Calculated properties

PET-MAD predicts that a (112)-oriented γ''-Ni₃Nb surface (I4/mmm, No. 139) has an adsorption energy of intact H₂O from a machine-learned potential, with geometries optimized by the same potential of -0.80 eV.